formula & space group & case & theory & remark & result \\
\hline
ZnInPS & R3m, #160 & Sn replacing In (SnIn) & HSE & further charges may be stable & trap level Et − Ev (+/0) 1.68 eV; trap depth Ec − Et (+/0) 0.02 eV \\
SrCuSF & P4/nmm, #129 & O replacing F (OF) & r²SCAN with HSE06 band edges & - & trap level Et − Ev (0/-) 0.14 eV; trap depth Ec − Et (0/-) 2.73 eV \\
anatase (titanium dioxide) & - & Mo in an interstitial position (Mo_i) & r²SCAN with HSE06 band edges & further charges may be stable & trap level Et − Ev (4+/3+) 2.72 eV; trap depth Ec − Et (4+/3+) 0.92 eV \\
Al4B6O15 & R3 & interstitial B & DD-RSH-CAM & further charges may be stable & trap level Et − Ev (3+/+) 4.23 eV; trap depth Ec − Et (3+/+) 6.20 eV; trap level Et − Ev (0/-) 6.91 eV; trap depth Ec − Et (0/-) 3.52 eV \\
MgHgTe2 & I-42d, #122 & Hg-on-Mg antisite (HgMg) & DD-RSH-CAM & - & trap level Et − Ev (2+/0) 0.11 eV; trap depth Ec − Et (2+/0) 1.91 eV \\
2H-aluminum nitride & - & B–N defect pair (B_Al–N_i) & r²SCAN & the host may rearrange around B_Al–N_i(-3); B_Al–N_i(-3) may not be converged & trap level Et − Ev (-/3-) 4.47 eV \\
Ba2OSe & Pmn2_1, #31 & La replacing Ba (LaBa), Wyckoff site 2a, x = 0, y = 0.07, z = 0 & HSE & - & trap level Et − Ev (+/0) 2.88 eV; trap depth Ec − Et (+/0) 0.02 eV \\
amorphous Si36.36N18.18O45.45 & - & O self-interstitial (O_i), averaged over sites & HSE & this method failed its lab check in oxides; a learned potential made the glass; HSE06 spreads holes too much in silica & trap level Et − Ev (0/2-) 2.61 eV; trap depth Ec − Et (0/2-) 2.84 eV \\
CaF2 & Pnma & interstitial Cu & r²SCAN with HSE06 band edges & further charges may be stable & trap level Et − Ev (2+/+) 3.52 eV; trap depth Ec − Et (2+/+) 6.49 eV; trap level Et − Ev (+/-) 7.01 eV; trap depth Ec − Et (+/-) 3.00 eV \\
Na2AuSb & Cmcm & Sn on Sb's site & HSE & - & trap level Et − Ev (0/-) 0.40 eV; trap depth Ec − Et (0/-) 0.26 eV \\
Al2(CN2)3 & R-3c, #167 & N monovacancy (VN) & r²SCAN with HSE06 band edges & further charges may be stable & trap level Et − Ev (+/0) 3.19 eV; trap depth Ec − Et (+/0) 0.99 eV \\
BaMgAsF & P4/nmm, #129 & H in an interstitial position (H_i) & HSE & - & trap level Et − Ev (+/-) 1.26 eV; trap depth Ec − Et (+/-) 0.94 eV \\